With DFT (r2SCAN), we obtain for the Cu3PdO6 (001) surface in P2/m a ΔE_OH* (r2SCAN) of 0.99 eV, a ΔE_OOH* (r2SCAN) of 4.27 eV and a ΔE_ad(OH) − ΔE_ad(OOH) from DFT with r²SCAN of -3.276 eV.